First-principles data

InMo2O7F (space group P2/c)
functional: DFT-r2SCAN
convex hull distance ΔE<sub>hull</sub>: 0.0 meV atom⁻¹
E<sub>coh</sub> per atom: 5.28 eV atom⁻¹
mass per unit volume: 4.88 g/cm³

Br6 Cs1 Na1 W1 (space group P-31c, trigonal)
functional: r2SCAN+U+rVV10
convex hull distance ΔE<sub>hull</sub>: 77 meV atom⁻¹
mass per unit volume: 3.93 g/cm³

LiRaCuF<sub>6</sub> (space group P312, no. 149)
functional: DFT-r2SCAN
convex hull distance ΔE<sub>hull</sub>: 1 meV atom⁻¹
E<sub>coh</sub> per atom: 4.21 eV atom⁻¹
mass per unit volume: 5.04 g/cm³
heat of formation with spin-orbit effects included: -2.852 eV atom⁻¹

Al<sub>3</sub>O<sub>3</sub>(PO<sub>4</sub>) (space group R3m, no. 160)
functional: DFT-r2SCAN
convex hull distance ΔE<sub>hull</sub>: 18 meV atom⁻¹
E<sub>coh</sub> per atom: 6.14 eV atom⁻¹
mass per unit volume: 3.34 g/cm³